First-principles data

Crystal & Space group & System & Functional & Remark & Result \\
\hline
Mn$_{2}$CrO$_{4}$ (manganese chromium oxide) & P-1 & - & r2SCAN+U & - & effective electron mass along a direction 10° from [010] 1.4 m_e; electron effective mass along an axis tilted 15 degrees from [10−1] 2.8 m_e; electron effective mass along an axis tilted 22 degrees from [1−11] 4.8 m_e \\
CuCd$_{2}$GaS$_{4}$ (copper cadmium gallium sulfide) & I-42m & - & DFT-r2SCAN & - & calculated minimum direct band gap 0.984 eV \\
cubic quadruple perovskite CaMn$_{7}$O$_{12}$ & - & - & r2SCAN+U & - & elastic stiffness C11 299 GPa; elastic stiffness C12 151 GPa; elastic stiffness C44 89.0 GPa \\
CuHg$_{2}$AlTe$_{4}$ (copper mercury aluminum telluride) & I-4 & - & r2SCAN+rVV10 & - & magnetic moment per atom 0.0 Bohr magnetons per atom \\
Ra$_{2}$PaAmO$_{6}$ (radium protactinium americium oxide) & Fm-3m & - & DFT-HSE06 & - & calculated E$_{g}$ (direct) 3.29 eV \\
amorphous Hf$_{0.3333}$O$_{0.6667}$ & - & C interstitial defect, mean across sites & DFT-HSE06 & this method missed its lab check; a learned potential made the glass; only 3 of 6 sites gave a value & vertical level position in the gap measured from E$_{V}$, charge change +2 to +1 5.11 eV; E$_{c}$ − E$_{vert}$(+2→+1) 0.57 eV \\
CdBi$_{2}$Te$_{2}$Se$_{2}$ & C2 & - & DFT-PBEsol & - & lowest zone-centre optic mode frequency (negative when imaginary) 33.36 cm^-1 \\
CaAuAl intermetallic & Pnma & - & DFT-r2SCAN & without LO-TO splitting & top zone-centre optical mode 276 cm^-1 \\
Ca$_{2}$NiN$_{2}$ (calcium nickel nitride) & C2/m & uniaxial [010] strain of +0.5% & DFT-HSE06 & doubtful & calculated minimum direct band gap 0.669 eV \\
GaAl(BO3)2 & P2/c & - & MPB, on r2SCAN with the gap of HSE06 & - & shortest anomalous-dispersion wavelength λ$_{min}$ of a waveguide 494 nm \\
AgMgInTe$_{3}$ (silver magnesium indium telluride) & Cm & - & r2SCAN+rVV10 with independent particles and HSE06's gap & - & polarization anisotropy of the absorption onset 0.38 eV; independent-particle electronic dielectric constant 7.32; theoretical maximum solar cell efficiency for a film 500 nm thick 27.8 %; absorption coefficient at 589 nm 6.31 per μm \\
trigonal Hf$_{2}$N$_{2}$S (01-11) covered by fcc Co (100) & - & - & r2SCAN+rVV10 with HSE06 band edges & this method failed a lab check: a barrier's change between two metals on one substrate & Schottky barrier height for electrons 0.35 eV; Schottky barrier height for holes 1.40 eV \\
Sc8Ge3AsTe4 & R-3m & - & DFT-r2SCAN & - & DOS(E$_{F}$) 0.20 per eV per atom \\
LuNi$_{0.75}$V$_{0.25}$O$_{3}$ & Pnma & disordered solid solution & r2SCAN+U & - & mean V–O NN distance 1.90 Å; mean Ni–O NN distance 2.03 Å \\
Ta$_{6}$O (tantalum oxide) & C2/m & - & DFT-r2SCAN & - & calculated band gap in the presence of spin-orbit coupling 0.00 eV \\
Sr$_{3}$P$_{2}$S$_{8}$ & R-3c & calculated at 300 K & r2SCAN+rVV10 & - & frequency below which phonons contribute 50% of κ$_{L}$ in 100 nm grains 39 cm^-1; frequency below which phonons contribute 90% of κ$_{L}$ in 100 nm grains 137 cm^-1 \\
C$_{32}$H$_{32}$N$_{2}$O$_{2}$ & P-1 & - & r2SCAN+rVV10 & - & electron DOS mass m$_{de}$ 4.6 m_e; effective conduction band density of states (300 K) 2.5e+20 cm⁻³; CB1–CB2 separation 0.56 eV; hole effective mass 0.85 m_e; hole density-of-states effective mass 1.8 m_e; effective valence band density of states (300 K) 6.2e+19 cm⁻³ \\
La2W2O9 & P-1 & at 600 K & DFT-r2SCAN & - & phonon frequency below which 50% of the heat is carried 55 cm^-1; phonon frequency below which 90% of the heat is carried 413 cm^-1 \\
Hf$_{2}$V$_{3}$Co intermetallic & R-3m & - & PBEsol + SOC & - & EPC constant λ 0.28; share of the total EPC constant due to the three lowest-frequency phonon branches 22 %; T$_{c}$ 0.00 K; anisotropic T$_{c}$ 0.00 K; γ (with electron-phonon mass enhancement) 12 mJ/(K² mol of formula units); density of states at the Fermi level for both spins 0.64 per eV per atom \\
WNiP$_{2}$ (tungsten nickel phosphide) & P6$_{3}$/mmc & - & DFT-r2SCAN & - & relative increase in electrical resistivity with temperature at 300 K 0.38 % per K; 77 K resistivity 3.3 μΩ-cm; resistivity of a 8 nm nanowire along the most favorable of the three axes at 300 K 40 μΩ-cm; current-weighted carrier mean free path ℓ (300 K) 11 nm; Drude relaxation time at 300 K 18 fs; carrier thermal conductivity at 300 K according to the Wiedemann–Franz law 32 W/mK \\
zinc-blende InP & F-43m & - & HSE06 + SOC & - & undoped electrical conductivity over relaxation time at 900 K 0.00091 ×10¹⁸ per Ω m s \\
Hg2ZnO3 & Cmc21 & - & SevenNet-l3i5 (machine-learned potential) & - & cell volume per atom 16 Å³/atom \\
NaTiWCo$_{2}$As$_{3}$ & P3m1 & temperature: 300 & Boltzmann equation in r2SCAN & - & Tr(κ$_{L}$)/3 at 300 K from DFT (r2SCAN) and the Boltzmann transport equation 7.65 W/mK; r2SCAN phonon thermal conductivity κ$_{ph}$ in the direction of poorest heat conduction at 300 K 1.26 W/mK; κ$_{L}$,max/κ$_{L}$,min (r2SCAN, 300 K) 8.6; mean relative phonon linewidth at 300 K (r2SCAN) 0.8 %; r2SCAN BTE coherent share of κ$_{lat}$ at 300 K 1.32 % \\
CeRuSn intermetallic & C2/m & - & DFT-r2SCAN & - & imaginary dielectric function ε$_{2}$ (interband only) at 3 eV 15; imaginary dielectric function ε$_{2}$ (interband only) at 5 eV 11 \\